delafossite YCuO2 (space group #166) (under +1.5% shear between [11-20] and [1-100]) was studied in r²SCAN, where its lowest zone-centre optic mode frequency (negative when imaginary) equals 122.2 1/cm.

Ag2CdZrS4 (space group #121) (-1.5% (100) biaxial strain) was studied in GGA-PBEsol, where its lowest zone-centre optic mode frequency (negative when imaginary) equals 28.02 1/cm.

Within rVV10, TeO2 (space group #15) is found to have a lowest zone-centre optic mode frequency (negative when imaginary) of 102.1 1/cm.

W (space group Pm-3n) (-1.5% biaxial strain in the (001) plane) was studied in PET-OMat-S (machine-learned potential), where its lowest zone-centre optic mode frequency (negative when imaginary) equals 102.0 1/cm.

Within r²SCAN, rhombohedral Sb (under +3.38% shear between [1-100] and [0001]) is found to have a lowest zone-centre optic mode frequency (negative when imaginary) of 109.5 1/cm.

Within GGA-PBEsol, cubic CdO2 (space group Pa-3) (-2.4% biaxial strain in the (110) plane) is found to have a lowest zone-centre optic mode frequency (negative when imaginary) of 73.15 1/cm, a direction-averaged optical dielectric constant of 4.546 and a long-wavelength index of refraction (isotropic average) of 2.132.

Within r²SCAN, In2Ga2AlP5 (space group I-4m2) is found to have a lowest zone-centre optic mode frequency (negative when imaginary) of 61.12 1/cm, a mean phonon thermal conductivity κph at a temperature of 300 K of 35.83 W/m-K, a basal-plane (⊥ c) lattice thermal conductivity at T = 300 K of 41.77 W/m-K and a mean κ_lat of the monoisotopic crystal at T = 300 K of 36.36 W/m-K.

Within r²SCAN, Lu2C3N6 (space group #167) (uniaxial strain ε = +0.8% along [1-100]) is found to have a lowest zone-centre optic mode frequency (negative when imaginary) of 51.82 1/cm, a direction-averaged optical dielectric constant of 3.625 and a long-wavelength index of refraction (isotropic average) of 1.904.

TaMoCN (space group #31) was studied in GGA-PBEsol, where its lowest zone-centre optic mode frequency (negative when imaginary) equals 138.6 1/cm, its EPC constant λ equals 0.571 and its electronic MFP λe (T = 300 K) equals 3.993 nm.

BaSi6N8O (space group #44) (-1.2% (001) biaxial strain) was studied in GGA-PBEsol, where its lowest zone-centre optic mode frequency (negative when imaginary) equals 67.23 1/cm, its direction-averaged optical dielectric constant equals 4.294 and its long-wavelength index of refraction (isotropic average) equals 2.072.

TlCuSe (space group P4/nmm) was studied in r2SCAN+rVV10, where its lowest zone-centre optic mode frequency (negative when imaginary) equals 21.25 1/cm.

In4Al2AsSb5 (space group #156) (-2% (0001) biaxial strain) was studied in GGA-PBEsol, where its lowest zone-centre optic mode frequency (negative when imaginary) equals 23.36 1/cm.

Within GGA-PBEsol, Pb5SnTe6 (space group #12) is found to have a lowest zone-centre optic mode frequency (negative when imaginary) of 34.35 1/cm.

Within PET-OMAD-S (machine-learned potential), Be2Si2N3Sb (space group #5) is found to have a lowest zone-centre optic mode frequency (negative when imaginary) of 122.5 1/cm.

Within SevenNet-l3i5 (machine-learned potential), CaAuF5 (space group #2) is found to have a lowest zone-centre optic mode frequency (negative when imaginary) of 53.02 1/cm.

Cu2In2STe3 (space group C2) was studied in r²SCAN, where its lowest zone-centre optic mode frequency (negative when imaginary) equals 55.56 1/cm.

Within HISS, WMnAl (space group #107) (lattice fixed to that of CrMnAl) is found to have a lowest zone-centre optic mode frequency (negative when imaginary) of 286.4 1/cm.

Lu3GaAlN5 (space group #107) was studied in GGA-PBEsol, where its lowest zone-centre optic mode frequency (negative when imaginary) equals -211.2 1/cm.

Within PET-OMAD-S (machine-learned potential), NaLiTa2S4 (space group #164) (-1% (0001) biaxial strain) is found to have a lowest zone-centre optic mode frequency (negative when imaginary) of 43.47 1/cm.

Within r²SCAN, CsAuF6 (space group #148) (-1% (10-10) biaxial strain) is found to have a lowest zone-centre optic mode frequency (negative when imaginary) of 64.02 1/cm, a direction-averaged optical dielectric constant of 2.461 and a long-wavelength index of refraction (isotropic average) of 1.569.

CaIn2O4 (space group #63) (+0.5% (100) biaxial strain) was studied in GGA-PBEsol, where its lowest zone-centre optic mode frequency (negative when imaginary) equals 51.45 1/cm.

Pb2Fe2OS2F2 (space group #139) was studied in r²SCAN, where its lowest zone-centre optic mode frequency (negative when imaginary) equals 40.89 1/cm.

Mn5Rh (space group #189) was studied in r²SCAN (remark: doubtful), where its lowest zone-centre optic mode frequency (negative when imaginary) equals 121.8 1/cm.

Within r²SCAN, SrCaZnAs2 (space group #36) is found to have a lowest zone-centre optic mode frequency (negative when imaginary) of 78.44 1/cm.